r²SCAN shifted to the HSE06 gap run on Sr2(Se2O5)(SeO3) (space group P-1, No. 2) finished: n (λ = 589 nm, E at 32° to b) = 1.75, 589 nm refractive index along an indicatrix axis inclined at 25° to a = 1.78, 589 nm refractive index for polarization 47° off the c-axis = 1.88
r²SCAN+U shifted to the HSE06 gap run on Fe2V2O7 (space group C2/m, No. 12) finished: 589 nm refractive index along an indicatrix axis inclined at 35° to a = 2.31, nb(589 nm) = 2.47, 589 nm refractive index for polarization 24° off the c-axis = 2.53
r²SCAN+U shifted to the HSE06 gap run on Mn2ScO4 (space group Imma, No. 74) finished: refractive index along the a axis at 589 nm = 2.36, nb(589 nm) = 2.37, RI at 589 nm (along c) = 2.25
r²SCAN+rVV10 shifted to the HSE06 gap run on C13H17N3OS (space group P-1, No. 2) finished: 589 nm refractive index for polarization 21° off the c-axis = 1.59, 589 nm refractive index along an indicatrix axis inclined at 27° to a = 1.84, refractive index at 589 nm nearly normal to the ac plane = 1.99
r²SCAN shifted to the HSE06 gap run on Sc2S3 (space group R-3, No. 148) finished: RI at 589 nm (polarization ⊥ c) = 2.81, RI at 589 nm (along c) = 2.77
r²SCAN shifted to the HSE06 gap run on K2CuSi4O10 (space group P21/m) finished: nb(589 nm) = 1.52, 589 nm refractive index along an indicatrix axis inclined at 46° to a = 1.55, 589 nm refractive index for polarization 25° off the c-axis = 1.56
r²SCAN shifted to the HSE06 gap run on beta-Y2NCl3 finished: 589 nm refractive index along an indicatrix axis inclined at 22° to a = 1.97, nb(589 nm) = 2.02, 589 nm refractive index for polarization 53° off the c-axis = 2.03
r²SCAN+rVV10 shifted to the HSE06 gap run on RbNa2Ge2Br7 (space group Imm2, No. 44) finished: refractive index along the a axis at 589 nm = 2.91, nb(589 nm) = 2.36, RI at 589 nm (along c) = 2.30